HgGeTe (P3m1), neutral Hg vacancy, 27-atom cell
functional: r²SCAN
D(E) averaged from about 0.4 eV below to about 0.4 eV above EF: 0.113 states/eV per atom

Ba2SrPd9 (C2/m), neutral Pd interstitial, 36-atom cell
functional: HISS
remark: doubtful: the average over energy may be far from the value at the Fermi level itself, and can even change the other way
D(E) averaged from about 0.4 eV below to about 0.4 eV above EF: 0.464 states/eV per atom

SrMg11Ni (C2/m)
functional: r²SCAN
D(E) averaged from about 0.4 eV below to about 0.4 eV above EF: 0.514 states/eV per atom

TaW₂Mo₈ (#12)
functional: HSE06
D(E) averaged from about 0.4 eV below to about 0.4 eV above EF: 0.395 states/eV per atom

Co₃AuSn₂ (#164), nonmagnetic calculation
functional: r²SCAN
D(E) averaged from about 0.4 eV below to about 0.4 eV above EF: 0.891 states/eV per atom

CdSnS₂ (#123), gallium replacing tin (Ga_Sn), 1 in every 8 substituted
functional: HSE12
D(E) averaged from about 0.4 eV below to about 0.4 eV above EF: 0.126 states/eV per atom

CoCrAs₂(100) surface (#31), thickness t = 3.5 Å
functional: GGA-PBEsol
D(E) averaged from about 0.4 eV below to about 0.4 eV above EF: 0.918 states/eV per atom
degree of spin polarisation around EF: 1.26 %
largest atomic spin magnetic moment: 1.888 μ_B

Pt₂NiCu₉ (#65), +4.5% (001) biaxial strain
functional: MS-PBEl
D(E) averaged from about 0.4 eV below to about 0.4 eV above EF: 0.542 states/eV per atom

V₂Au (#2)
functional: GGA-PBEsol
D(E) averaged from about 0.4 eV below to about 0.4 eV above EF: 1.019 states/eV per atom

CaPdNi₃B (#191), neutral vacant palladium site (Va_Pd), 36 atoms per supercell
functional: r²SCAN
D(E) averaged from about 0.4 eV below to about 0.4 eV above EF: 0.541 states/eV per atom

Cr4VSe8 (P-3m1)
functional: GGA-PBEsol
D(E) averaged from about 0.4 eV below to about 0.4 eV above EF: 0.607 states/eV per atom
degree of spin polarisation around EF: 68.17 %
largest atomic spin magnetic moment: 2.616 μ_B

ZrCr2Al4 (I4/mmm)
functional: r²SCAN
remark: doubtful: the cells may differ in a second way, such as a distortion that only some of them made, so their differences needn't come from the stated change
D(E) averaged from about 0.4 eV below to about 0.4 eV above EF: 0.679 states/eV per atom

LiRhGa₂ (#225), palladium replacing rhodium (Pd_Rh), 1 in every 8 substituted
functional: GGA-PBEsol
D(E) averaged from about 0.4 eV below to about 0.4 eV above EF: 0.372 states/eV per atom

PtCoO₂ (#166), copper replacing platinum (Cu_Pt), 1 in every 7 substituted
functional: HSE06
remark: doubtful: the average over energy may be far from the value at the Fermi level itself, and can even change the other way
D(E) averaged from about 0.4 eV below to about 0.4 eV above EF: 0.050 states/eV per atom

FeRhPt (#107)
functional: LDA
remark: not the ground state
D(E) averaged from about 0.4 eV below to about 0.4 eV above EF: 1.283 states/eV per atom
degree of spin polarisation around EF: 17.50 %
largest atomic spin magnetic moment: 2.245 μ_B
magnetocrystalline anisotropy per atom (positive favours an easy axis over an easy plane): 0.268 meV/atom
magnetocrystalline anisotropy energy density (positive for an easy axis): 3.319 MJ/m³
orbital magnetic moment of the most magnetic element: 0.073 μ_B

TiMo2Si2C5 (R3m)
functional: HSE06
D(E) averaged from about 0.4 eV below to about 0.4 eV above EF: 0.297 states/eV per atom

NiAl2 (Fm-3m)
functional: BEEF-vdW
D(E) averaged from about 0.4 eV below to about 0.4 eV above EF: 0.458 states/eV per atom
highest phonon frequency at q = 0 for the cell used in the calculation: 326.2 cm⁻¹

In₄P₃Te (#221)
functional: GGA-PBEsol
D(E) averaged from about 0.4 eV below to about 0.4 eV above EF: 0.383 states/eV per atom

LiIrGa2 (Fm-3m), neutral Ga-on-Ir antisite, 32-atom cell
functional: LDA
D(E) averaged from about 0.4 eV below to about 0.4 eV above EF: 0.342 states/eV per atom

VPt₄ (#87)
functional: r²SCAN
D(E) averaged from about 0.4 eV below to about 0.4 eV above EF: 1.097 states/eV per atom

WCoPt (#44), neutral antisite tungsten on the cobalt sublattice (W_Co), 27 atoms per supercell
functional: r²SCAN
D(E) averaged from about 0.4 eV below to about 0.4 eV above EF: 0.795 states/eV per atom

RuCu₃Al₄ (#123)
functional: HSE06
D(E) averaged from about 0.4 eV below to about 0.4 eV above EF: 0.279 states/eV per atom

hcp Ru (P63/mmc), As substituting for Ru, 1 in 36
functional: optB88-vdW
D(E) averaged from about 0.4 eV below to about 0.4 eV above EF: 0.866 states/eV per atom

PtAgCu₃ (#107), neutral hydrogen at an interstitial site (Hᵢ), 25 atoms per supercell
functional: HSE06
remark: doubtful
D(E) averaged from about 0.4 eV below to about 0.4 eV above EF: 0.264 states/eV per atom